crystal	symmetry	theory	result
BaTe3 (barium tritelluride)	P-42_1m, No. 113	r²SCAN and r²SCAN+rVV10	max. EO coefficient r_ij 6.02 pm/V; largest product of the cubed refractive index and the Pockels coefficient 207 pm/V; maximum n³r/ε with ε along the applied field 8.49 pm/V
Nb3SBr7	P3m1, No. 156	r²SCAN and r²SCAN+rVV10	max. EO coefficient r_ij 25.1 pm/V; largest product of the cubed refractive index and the Pockels coefficient 273 pm/V; maximum n³r/ε with ε along the applied field 52.8 pm/V
Be2Ge2As3P	C2, No. 5	r2SCAN	max. EO coefficient r_ij 1.60 pm/V; largest product of the cubed refractive index and the Pockels coefficient 57.3 pm/V; maximum n³r/ε with ε along the applied field 4.81 pm/V
BiCaO3	R3, No. 146	r2SCAN	max. EO coefficient r_ij 4.63 pm/V; largest product of the cubed refractive index and the Pockels coefficient 41.9 pm/V; maximum n³r/ε with ε along the applied field 2.90 pm/V
RbCa(CO3)F (rubidium calcium fluorocarbonate)	P-62m, No. 189	r2SCAN	max. EO coefficient r_ij 2.12 pm/V; largest product of the cubed refractive index and the Pockels coefficient 8.14 pm/V; maximum n³r/ε with ε along the applied field 0.98 pm/V
Al6Sr4O12Se	I-43m, No. 217	r2SCAN	max. EO coefficient r_ij 1.23 pm/V; largest product of the cubed refractive index and the Pockels coefficient 5.62 pm/V; maximum n³r/ε with ε along the applied field 0.62 pm/V; index of refraction 1.66
Cd8Te7Se	F-43m, No. 216	r²SCAN and r²SCAN+rVV10	max. EO coefficient r_ij 6.21 pm/V; largest product of the cubed refractive index and the Pockels coefficient 126 pm/V; maximum n³r/ε with ε along the applied field 12.0 pm/V; index of refraction 2.725
K2Se2	P-62m	r²SCAN and r²SCAN+rVV10	max. EO coefficient r_ij 0.06 pm/V; largest product of the cubed refractive index and the Pockels coefficient 0.29 pm/V; maximum n³r/ε with ε along the applied field 0.06 pm/V
VCu3Te3S	R3m, No. 160	r2SCAN	max. EO coefficient r_ij 1.16 pm/V; largest product of the cubed refractive index and the Pockels coefficient 33.0 pm/V; maximum n³r/ε with ε along the applied field 3.24 pm/V
Bi2MgCaSr	Cmc2_1, No. 36	r²SCAN and r²SCAN+rVV10	max. EO coefficient r_ij 2.56 pm/V; largest product of the cubed refractive index and the Pockels coefficient 90.3 pm/V; maximum n³r/ε with ε along the applied field 4.29 pm/V
MgZn2O3	Imm2	r2SCAN	max. EO coefficient r_ij 2.46 pm/V; largest product of the cubed refractive index and the Pockels coefficient 17.3 pm/V; maximum n³r/ε with ε along the applied field 2.31 pm/V
NbKSi2O7	P4bm, No. 100	r2SCAN	max. EO coefficient r_ij 10.9 pm/V; largest product of the cubed refractive index and the Pockels coefficient 57.3 pm/V; maximum n³r/ε with ε along the applied field 8.22 pm/V